## MoPbF6 (R-3)
PET-OMat-S (machine-learned potential) results
conventional cell volume (hexagonal axes): 491.7 Å³
number of formula units Z: 3
volume per atom: 20.49 Å³

## CuPt-ordered In2PAs (R3m)
DFT-LDA results
conventional cell volume (hexagonal axes): 317.7 Å³
number of formula units Z: 3

## Ag2Y (I4/mmm)
SevenNet-0 (machine-learned potential) results
conventional cell volume (6 atoms): 131.6 Å³

## ZnPtY2 (P4/mmm)
SevenNet-l3i5 (machine-learned potential) results
conventional cell volume: 89.58 Å³
number of formula units Z: 1
volume per atom: 22.40 Å³